C6 Cr23 (space group Fm-3m, no. 225) by RPBE => energy of formation -0.04 eV per atom [measured: formation enthalpy = -87.2 kcal/mol (298 K)]
Ag1 B1 Se2 (space group C2/c, no. 15) by vdW-DF3-opt1 => energy of formation -0.04 eV per atom